r²SCAN predicts that Cu2ZnSiTe3S (Cm) (temperature: 300) has a lattice thermal conductivity along [001] at 300 K obtained by solving the BTE with r2SCAN force constants of 5.86 W/(m·K).
r²SCAN gives B7O3N5 (R3m) (temperature: 300, grain: 20) a lattice thermal conductivity along [001] at 300 K obtained by solving the BTE with r2SCAN force constants of 120.61 W/(m·K).